First-principles data

Crystal; Symmetry; Case; Method; Calculated E_gap [eV]; measured
Ca7Ag16PtTe16; C2/m; -; HSEsol; 1.0; -
Sr2Mg2Ag2Si3Ge; C2; -; DFT-r2SCAN; 0.0; -
Ag8Ga7MoO16; R-3m; -; DFT-HSE06; 0.7; -
Ag4CuIn; F-43m; -; DFT-HSE06; 0.0; -
ordered Ti0.5Zr0.5VN2; P3m1; on the lattice of TiNbV2N4; DFT-HSE06; 0.0; -
Zr5Pb3As; P63/mcm; -; DFT-r2SCAN; 0.0; -
W3Mo; Immm; -; DFT-HSE06; 0.0; -
YSc2H3I6; Cm; -; HSE06+D3(BJ); 2.9; -
SnPSe; Pnna; -; DFT (LDA); 1.1; -
Ag8Hg3Ge4MoTe8S8; P1; -; r2SCAN+rVV10; 0.0; -
Y5RhTe4; I4/mmm; -; r2SCAN+rVV10; 0.0; -
NbVRu3Si2; R3m; -; DFT (LDA); 0.0; -
Zn3CdO2S2; C2; -; evGW@r2SCAN; 2.6; -
K2NaH2F; Cm; -; WC; 3.2; -
niobium disulphide (NbS2); P63/mmc; started as P63/mmc; HSE06+D3(BJ); 0.0; NbS2 (2H, P63/mmc): band gap = 0 eV (a metal, no gap)
ordered Zn0.5Cd1.5TaN3; C2/m; -; DFT-HSE06; 2.0; -